Computed values

PBEsol run on Mg3Cu6Al2Ga (No. 12) finished: conventional cell volume (24 atoms) = 330.4 Å³
r2SCAN run on Zr2NiS4 (Cm) finished: conventional cell volume (Z = 2) = 271.0 Å³
r2SCAN run on NaNpP2O7 (No. 5) finished: conventional cell volume = 308.9 Å³, number of atoms in the cell = 22
HSE03 run on güggenite (MgCu2O3) finished: conventional cell volume = 121.0 Å³, number of atoms in the cell = 12